At the r2SCAN+rVV10 level, C22H30CoN12O8 (space group P-1) shows an E$_{hull}$ of 190 meV/atom, a cohesive energy per atom of 4.75 eV per atom and a calculated density of 1.67 g/cm3.

According to DFT (LDA), monoclinic WMoSeTe$_{3}$ (space group #6) (remark: doubtful: it includes the strain energy of another functional's geometry) has a formation enthalpy of -0.27 eV per atom.

At the r2SCAN+rVV10 level, hexagonal La(0001) deposited on cubic NbN(100) shows an ideal work of separation of 2.12 J/m^2, a shortest film–substrate distance of 2.51 Å and a Φ(film) − Φ(substrate) of 0.314 eV.

According to DFT-r2SCAN, tetragonal manganese indium germanide Mn$_{2}$InGe (space group #107) has a B$_{0}$ of 72 GPa.

At the r2SCAN+SOC level, cubic Nb$_{6}$FeIr intermetallic (space group #200) shows a μ$_{orb}$ of Fe (spins ∥ a) of 0.060 Bohr magnetons.

At the r2SCAN+rVV10 level, cubic Ca$_{4}$Bi$_{3}$ intermetallic (space group #220) shows a mean atomic volume of 31.5 A^3/atom.

According to r2SCAN+rVV10, cubic NiSi$_{2}$(111) deposited on tetragonal AlGaAs$_{2}$(112) [zincblende (110)] has a shortest film–substrate distance of 2.35 Å and an interfacial dipole shift of 0.07 eV.

According to r2SCAN+rVV10, hexagonal Ru$_{7}$B$_{3}$(11-20) deposited on orthorhombic ScAlN$_{2}$(010) [wurtzite (10-10)] (remark: this method failed a lab check: work of separation) has an ideal work of separation of 3.00 J/m^2.